DFT results

LiScMn2O4 in P4/nmm by r2SCAN → net magnetic moment 0.00 μB per formula unit
C₆NaSn₂Ta₇ in #160 by LDA → net magnetic moment 0.00 μB per formula unit
B₃Nb₂Sb in #65 by r2SCAN → net magnetic moment 0.00 μB per formula unit
GeO₂PbSr₆ in #26 by r2SCAN → net magnetic moment 0.00 μB per formula unit
(CO2)(TeF6) in P2/m by r2SCAN+rVV10 → net magnetic moment 0.00 μB per formula unit
Fe₂NiPt in #47 by LDA → net magnetic moment 6.31 μB per formula unit
AlCuK₄Te₄ in #23 by r2SCAN+rVV10 → net magnetic moment 0.00 μB per formula unit
URhIn in P-62m by r2SCAN (remark: other calculations of this phase find no net moment) → net magnetic moment 2.29 μB per formula unit
Cr5Fe in Cmmm by r2SCAN → net magnetic moment 2.0 μB per formula unit
CuFeO₂ (copper(I) ferrite) in #33 by HSE06 → net magnetic moment 0.00 μB per formula unit
AgMg2InSe4 in Pmn21 by r2SCAN+rVV10 → net magnetic moment 0.00 μB per formula unit
HgNi₂Pt₈Zn in #139 by r2SCAN (remark: another spin order may be lower) → net magnetic moment 3.47 μB per formula unit
Al₂FeLuO₆ in #155 by r2SCAN (remark: not the ground state) → net magnetic moment 5.0 μB per formula unit
Al₃C₂ in #164 by r2SCAN → net magnetic moment 0.00 μB per formula unit
BeCl₄Li₂ in #148 by r2SCAN0 → net magnetic moment 0.00 μB per formula unit
C₆CrNbTa₄ in #10 by r2SCAN+rVV10 (remark: another spin order may be lower) → net magnetic moment 2.31 μB per formula unit
FeNi₄Y in #65 by r2SCAN → net magnetic moment 4.34 μB per formula unit
Fe2Ru9Pd in P4/mmm by PBEsol (remark: another spin order may be lower) → net magnetic moment 1.25 μB per formula unit
NaNdO₂ in #141 by r2SCAN (remark: 4f moments left out) → net magnetic moment 0.00 μB per formula unit
FePtPd6Ni8 in Cmmm by PBEsol (remark: another spin order may be lower) → net magnetic moment 10.67 μB per formula unit
B2 ErZn by PBEsol (remark: another spin order may be lower) → net magnetic moment 3.19 μB per formula unit
Tl3MnCr2S6 in C2/m by r2SCAN → net magnetic moment 10.00 μB per formula unit
Gd₇InMo₁₂O₄₈ in #8 by r2SCAN (remark: the magnetic order is undecided) → net magnetic moment 7.00 μB per formula unit
PtS₂Se₂Zr in #166 by r2SCAN+rVV10 → net magnetic moment 0.00 μB per formula unit